DFT results

Q: What does LDA give for tetragonal Ni2Zr3Hf (space group No. 99)?
A: The formation energy is -0.29 eV/atom.

Task: estimate the r²SCAN + spin-orbit coupling result for rhombohedral TiMgN2 (space group No. 166) (remark: The undoped crystal's own electrons and holes change the coefficient by 10 μV/K or more up to 10¹⁸ per cm³ at 600 K and up to 10¹⁹ at 900 K, and the second set's often at heavier doping and lower temperature too. Those values hang on the gap, and on giving electrons and holes the same relaxation time. r2SCAN usually makes a gap too narrow. HSE06 gives these bands a gap of 1.27 eV).
Answer: undoped Seebeck coefficient (a, 300 K) 112 μV/K, undoped Seebeck coefficient (a, 600 K) 41 μV/K, undoped Seebeck coefficient (a, 900 K) 5 μV/K, undoped Seebeck coefficient (c, 300 K) -748 μV/K, undoped Seebeck coefficient (c, 600 K) -396 μV/K and undoped Seebeck coefficient (c, 900 K) -226 μV/K

Q: What does rVV10 give for orthorhombic InSbS3 (space group No. 36) (uniaxial [010] strain of +2.4%)?
A: The lowest optical phonon at the zone centre (negative if imaginary) is 21.59 cm⁻¹.

Q: What does r2SCAN give for the neutral point defect V_Ir in L12 Ir3Ti (space group No. 221) (μ_Ir at the Ir-rich limit)?
A: The formation energy is 3.19 eV.

Task: estimate the r²SCAN+rVV10 result for triclinic C6H10N6O4 (space group No. 2).
Answer: nearest neighbours (H–N) 1.01 Å, nearest neighbours (H–O) 1.05 Å, nearest neighbours (C–H) 1.09 Å, nearest neighbours (C–O) 1.22 Å and nearest neighbours (C–N) 1.32 Å

Q: What does r²SCAN+rVV10 with HSE06 band edges give for the rhombohedral KNdS2(0001)/cubic GaAs(111)B heterojunction, coincidence cell 2 (remark: 4f levels left out)?
A: The valence offset (film less substrate) is -1.34 eV and the conduction offset (film less substrate) is 0.427 eV.

Q: What does r²SCAN+rVV10 give for monoclinic C11H12N6O3 (space group No. 9)?
A: The distance to the next valence band is 0.07 eV.

Q: What does r²SCAN+rVV10 shifted to the HSE06 gap give for monoclinic MgAgCl4 (space group No. 14)?
A: The refractive index at long wavelengths is 2.23, the electronic permittivity is 4.97, the refractive index at 589 nm is 1.68, the birefringence at long wavelengths is 0.302, the birefringence at 589 nm is 0.522 and the onset of direct absorption at 1 per μm is 1.53 eV.

Task: estimate the HSE06 + spin-orbit coupling result for n-type conduction in orthorhombic K2Se3 (space group No. 36).
Answer: highest power factor over relaxation time (300 K) 7.9 ×10¹⁰ W/(m K² s), highest power factor over relaxation time (600 K) 20 ×10¹⁰ W/(m K² s) and highest power factor over relaxation time (900 K) 30 ×10¹⁰ W/(m K² s)

Q: What does r2SCAN give for Sr2PdZnAl6 (space group R-3)?
A: The mean Bader basin volume (Sr) is 21.6 Å³, the mean Bader basin volume (Pd) is 36.2 Å³, the mean Bader basin volume (Zn) is 26.7 Å³ and the mean Bader basin volume (Al) is 18.8 Å³.

Task: estimate the r²SCAN with HSE06 band edges result for the point defect N_O in orthorhombic BaSi6ON8 (space group No. 44).
Answer: emission width at 300 K (electron capture at charge 0) 0.73 eV

Q: What does r2SCAN give for rhombohedral Al5AsSb4 (space group No. 160)?
A: The lowest optical phonon at the zone centre (negative if imaginary) is 40.77 cm⁻¹, the mean lattice thermal conductivity at 300 K is 37.36 W/(m K), the lattice thermal conductivity across the c axis at 300 K is 41.91 W/(m K) and the mean lattice thermal conductivity at 300 K with a single isotope of each element is 38.34 W/(m K).

Task: estimate the PBE0 result for the Ti_Zr–V_Zr center in monoclinic ZrO2 (space group No. 14) (remark: some electrons of Ti_Zr–v_Zr(-5) may be the host's own; Ti_Zr–v_Zr(-5) may not be converged; Ti_Zr–v_Zr can rearrange into a lower defect).
Answer: transition level above valence band (-4/-5) 5.16 eV

Task: estimate the PBEsol+U result for cubic SnMg (space group No. 221).
Answer: density of states within about 0.2 eV of the Fermi level 0.479 states/eV per atom

Q: What does r2SCAN give for orthorhombic In5Zn3La2 (space group No. 72)?
A: The interband ε2 (3 eV) is 16 and the interband ε2 (5 eV) is 5.5.

Q: What does r²SCAN+rVV10 give for cubic ZnTe(110)/hexagonal BeO(11-20)?
A: The work of separation is 0.191 J/m², the shortest distance across is 3.16 Å and the interface dipole is 0.0666 eV.

Q: What does r²SCAN+rVV10 give for Ba2OTe (space group Cmcm)?
A: The mean Bader charge (Ba) is 1.44 e, the mean Bader charge (O) is -1.47 e and the mean Bader charge (Te) is -1.41 e.

Task: estimate the r²SCAN with HSE06 band edges result for Li vacancy in LiNbO2 (space group R3m).
Answer: transition level above valence band (0/-1) 0.05 eV and transition level below conduction band (0/-1) 2.40 eV

Task: estimate the r2SCAN result for VAgAu2 (space group P4/mmm).
Answer: mean interband ε2 from 800 to 2500 nm 44

Task: estimate the r2SCAN result for tetragonal SnPt6Mn (space group No. 123).
Answer: permittivity at 633 nm (ε1) -2.1 and permittivity at 633 nm (ε2) 32

Task: estimate the r²SCAN+rVV10 with HSE06 band edges result for the cubic KCl(100)/cubic BeS(110) heterojunction, coincidence cell 2.
Answer: valence offset (film less substrate) -1.18 eV and conduction offset (film less substrate) 1.33 eV

Q: What does r2SCAN give for tetragonal Ir4Rh15Fe (space group No. 123)?
A: The states at Fermi level with spin-orbit coupling is 1.04 per eV per atom and the cohesive energy with spin-orbit coupling is 5.48 eV/atom.

Task: estimate the r²SCAN + spin-orbit coupling result for orthorhombic CrCuK2S4 (space group No. 70).
Answer: spin magnetisation 0.06 T

Q: What does optB88-vdW give for rhombohedral RbClF6 (space group No. 166) (remark: without LO-TO splitting)?
A: The highest zone-center phonon frequency is 594 cm-1.